Calculated properties

## AlGaN2 (space group Pmn21)
LC-ωPBE results
calculated smallest direct gap: 9.845 eV

## Ba2ZrO2Se2 (space group I4/mmm)
hybrid DFT (HSE06) results
calculated smallest direct gap: 2.588 eV
shear modulus (Hill average): 41.62 GPa
Young's modulus (Hill average): 103.4 GPa
elastic constant C11: 157.7 GPa
elastic constant C12: 87.24 GPa
elastic constant C13: 21.17 GPa

## RbK3Na2As2 (space group P3m1), (11-20) surface, 13.3 Å film
HISS results
calculated smallest direct gap: 0.565 eV

## Na2PbI4 (space group Cmmm), -2.4% biaxial strain in the (001) plane
PBEsol+D3(BJ) results
calculated smallest direct gap: 2.878 eV

## In2GeS (space group I-42d)
revPBE0 results
calculated smallest direct gap: 1.182 eV

## MgCd2WO6 (space group R3), +1.5% shear strain between [0001] and [11-20]
evGW0@r²SCAN results
calculated smallest direct gap: 4.076 eV

## θ-Al2O3 (space group C2/m)
r²SCANh results
calculated smallest direct gap: 6.774 eV
experimental value: Al2O3 (α (sapphire), R-3c): band gap = 8.8 eV

## Li2SiF6 (space group P-31m)
DFT (LDA) results
calculated smallest direct gap: 8.494 eV